When ScMgPt (space group Pnma) is calculated with r2SCAN, the conventional cell volume (Z = 4) is 227.4 Å³.
We ran PBE on LaNi2Sn2 (space group No. 129) and found that its volume of the conventional unit cell (10 atoms) is 207.3 Å³ and its volume per atom is 20.73 Å³.